Simulation summary

crystal  symmetry  method  remark  Pugh's ratio B/G  longitudinal elastic wave velocity (v_l) [km/s]  v_t [km/s]  mean sound velocity v_m [km/s]  θ_Debye [K]  minimum lattice contribution to the thermal conductivity [W m-1 K-1]
ScZr4Pt5Sn5  R3m  DFT-r2SCAN  metallic, and in good metals electrons carry most of the heat  2.34  4.65  2.43  2.72  290  0.68